- GaC (space group P$\bar{3}$m1, trigonal): r2SCAN+rVV10 magnetic moment per atom 0.0 Bohr magnetons per atom
- BaSO4 (space group Pnma): r2SCAN meta-GGA magnetic moment per atom 0.0 Bohr magnetons per atom
- NaInNpBr$_{6}$ (space group P$\bar{3}$1c, trigonal): r2SCAN+U magnetic moment per atom 0.0 Bohr magnetons per atom
- Co$_{2}$NiSn$_{3}$ (space group Cmmm, orthorhombic): r2SCAN meta-GGA magnetic moment per atom 0.0 Bohr magnetons per atom
- Fe$_{2}$CoIr$_{5}$ (space group I4/mmm, tetragonal): r2SCAN meta-GGA magnetic moment per atom 0.0 Bohr magnetons per atom
- K3Y2PaS6 (space group C2/m): r2SCAN+rVV10 magnetic moment per atom 0.0 Bohr magnetons per atom
- ZnBe$_{2}$Si$_{3}$N$_{6}$ (space group C2, monoclinic): r2SCAN meta-GGA magnetic moment per atom 0.0 Bohr magnetons per atom
- K$_{2}$AlH$_{5}$ (space group P4/mmm, tetragonal): HSEsol magnetic moment per atom 0.0 Bohr magnetons per atom
- Sr$_{2}$RuCuO$_{6}$ (space group R3, rhombohedral): PBEsol+SOC magnetic moment per atom 0.1 Bohr magnetons per atom
- ordered AlSb$_{0.25}$As$_{0.75}$ (space group P$\bar{4}$3m, cubic): r2SCAN+rVV10 magnetic moment per atom 0.0 Bohr magnetons per atom
- beryllium oxide (space group R3m, rhombohedral): HSE06+D3 magnetic moment per atom 0.0 Bohr magnetons per atom
- KSrPuCl$_{6}$ (space group P$\bar{3}$1c, trigonal): r2SCAN+U magnetic moment per atom 0.6 Bohr magnetons per atom
- HgCd$_{2}$O$_{3}$ (space group R$\bar{3}$m, rhombohedral): r2SCAN meta-GGA magnetic moment per atom 0.0 Bohr magnetons per atom
- LiMnFeF$_{6}$ (space group P321, trigonal): r2SCAN+U magnetic moment per atom 0.0 Bohr magnetons per atom
- CoPd5 (space group Cmmm), spins parallel: r2SCAN-L magnetic moment per atom 0.6 Bohr magnetons per atom
- HgC$_{4}$F$_{6}$ (space group P$\bar{1}$, triclinic): optB86b-vdW magnetic moment per atom 0.0 Bohr magnetons per atom